First-principles data

DFT-PBEsol predicts that AlVCdO₄ (Imma) (remark: another spin order may be lower) has a net magnetic moment of 2.00 μB per formula unit.
DFT-PBEsol gives Ga₅InHg₂Ac₂ (P4̄m2) a magnetic moment of 0.00 μB/formula unit.
DFT (LDA) gives Fe₂Zr₄As₃ (Amm2) (remark: another spin order may be lower) a net moment per formula unit of 2.98 μB.
DFT-r2SCAN gives RuLu₂O₆ (P1̄) a total magnetic moment per formula unit of 0.00 μB.
mBEEF predicts that Pb2CoSbO6 (Fm-3m) (remark: doubtful: the cells may be in different spin or electronic states, so their differences needn't come from the stated change; another spin order may be lower) has a magnetic moment per formula unit of 4.0 μB.
rev-vdW-DF2 predicts that GeSiHF₇ (R3m) has a magnetic moment of 0.00 μB/formula unit.
DFT-r2SCAN predicts that Ta₂AgTe₄ (C2/m) has a net moment of 0.00 μB per formula unit.
DFT-r2SCAN predicts that Al₃CdNi₂Sc₃ (P6̄) has a total spin moment per formula unit of 0.00 μB.
DFT-HSE06 gives MnZrO₄ (P2₁/c) a net moment per formula unit of 0.00 μB.
DFT-r2SCAN predicts that CaNiN2 (Ibam) (remark: the magnetic order is undecided) has a net magnetic moment of 0.02 μB/formula unit.
DFT-r2SCAN predicts that Mn₂MoVSi₂ (P6̄2m) has a total magnetic moment of 0.00 μB/formula unit.
DFT-r2SCAN gives FeCe₂O₅ (Pnma) a magnetic moment of 0.00 μB/formula unit.
r2SCAN+rVV10 predicts that GaZnOF₃ (Pmn2₁) has a magnetic moment of 0.00 μB per formula unit.
DFT-HSE06 predicts that Ba4Lu2O4(O2)3 (P-1) has a total spin moment per formula unit of 0.00 μB.
DFT-r2SCAN gives Mn₂MoP₁₂ (C2/c) a net moment of 0.00 μB/formula unit.
DFT-r2SCAN predicts that CuNa₂Rb₃F₉ (P3̄m1) has a net magnetic moment of 2.64 μB per formula unit.
DFT-PBEsol gives KSrIrWO6 (F-43m) a total spin moment per formula unit of 0.00 μB.
DFT-r2SCAN predicts that Sc2ZrAg (Fm-3m) has a net magnetic moment per formula unit of 3.2 μB.
DFT-r2SCAN gives RhYLa₂O₆ (P4/mcc) a total magnetic moment per formula unit of 0.00 μB.
DFT-r2SCAN predicts that Ir₄RhV₅ (P4/mmm) has a net magnetic moment of 2.74 μB/formula unit.
DFT-PBEsol gives CuCoBa₄Hg₂O₈ (I4/mmm) (remark: another spin order may be lower) a net moment per formula unit of 1.83 μB.
DFT-r2SCAN predicts that MoTa₂Ti (P4/mmm) has a magnetic moment of 0.00 μB per formula unit.
DFT (LDA) gives PtY₂ (Pnma) a total spin moment per formula unit of 0.00 μB.
DFT-r2SCAN gives ScAuO₂ (R3̄m) a net magnetic moment of 0.00 μB per formula unit.
SCAN gives isoferroplatinum (FePt₃) (remark: not the ground state) a magnetic moment of 4.64 μB per formula unit.
WC predicts that MnRh2In (R-3m) has a net magnetic moment of 0.00 μB per formula unit.
DFT-PBEsol predicts that plutonium monosilicide (Pnma) has a magnetic moment of 5.7 μB per formula unit.
DFT-r2SCAN gives GaRu₂Sc (P4/mmm) a total spin moment per formula unit of 0.35 μB.
r2SCAN+U gives CoPb₂TeO₆ (P1̄) a net moment per formula unit of 0.00 μB.
r2SCAN+rVV10 predicts that V₂CO (P4/mmm) (remark: not the ground state; doubtful) has a magnetic moment of 1.23 μB per formula unit.
DFT-r2SCAN predicts that Gd2OsO7 (P21) has a total magnetic moment per formula unit of 0.00 μB.
RPBE gives Heusler Ru₂MnSi (Fm3̄m) (remark: other calculations of this phase find no net moment) a total spin moment of 3.01 μB per formula unit.